Simulation summary

Within HISS, FeRuRhGe (F-43m) is found to have a unit cell volume (Z = 4) of 211.3 Å³.

Within PBEsol, tetragonal Ga₄PAs₂Sb (I4̄2m) is found to have a unit cell volume (16 atoms) of 372.8 Å³ and a volume per atom of 23.30 Å³.

trigonal InGaPAs (P3m1) was studied in PBEsol, where its unit cell volume equals 96.07 Å³, its number of formula units Z equals 1 and its volume per atom equals 24.02 Å³.

Within r²SCAN, monoclinic ordered Nb₀.₄Ta₀.₆C (C2/m) is found to have a unit cell volume (20 atoms) of 223.8 Å³.

Within MEAM (force field), LiMg2 (P63/mmc) is found to have a unit cell volume (6 atoms) of 130.0 Å³.

rhombohedral IrAgNi₂Al₄ (R3̄m) was studied in HSE06, where its unit cell volume (hexagonal axes, 24 atoms) equals 319.3 Å³ and its volume per atom equals 13.30 Å³.

Within vdW-DF3-opt2, cubic MgTaRu₂ (Fm3̄m) is found to have a unit cell volume (Z = 4) of 240.7 Å³.

tetragonal Co₂Ni (I4₁/amd) was studied in PET-OMat-S (machine-learned potential), where its unit cell volume (Z = 8) equals 259.4 Å³.

hexagonal SnMoTe₄ (P6̄m2) was studied in LDA, where its unit cell volume equals 156.5 Å³, its number of formula units Z equals 1 and its volume per atom equals 26.09 Å³.

monoclinic Ca₅Pb₂HgBr₁₆ (Cm) was studied in HSEsol, where its unit cell volume (Z = 2) equals 1658 Å³.

rhombohedral Hg₂Cd₃Te₅ (R3m) was studied in Stillinger-Weber (force field), where its unit cell volume (hexagonal axes) equals 1016 Å³, its number of formula units Z equals 3 and its volume per atom equals 33.87 Å³.

Within rev-vdW-DF2, cubic AsBrCl₄ (F4̄3m) is found to have a unit cell volume of 937.4 Å³ and a number of atoms in the cell of 24.

cubic spinel CdCr₂O₄ was studied in r2SCAN+U, where its unit cell volume equals 641.8 Å³ and its number of atoms in the cell equals 56.

Cd2SSe (Cm) was studied in PBE, where its unit cell volume (16 atoms) equals 446.8 Å³.

monoclinic BiSbS₃ (C2/m) was studied in PBE+D3(BJ), where its unit cell volume (Z = 4) equals 492.4 Å³.

Within r²SCAN, orthorhombic Rb₂W₄O₁₃ (Cmm2) is found to have a unit cell volume (Z = 4) of 1110 Å³.